{"compound": "MoRuSi", "space_group": "#62", "method": "r2SCAN", "bulk modulus [GPa]": 268}
{"compound": "Bi2Pd2O7", "space_group": "#227", "method": "r2SCAN", "bulk modulus [GPa]": 186}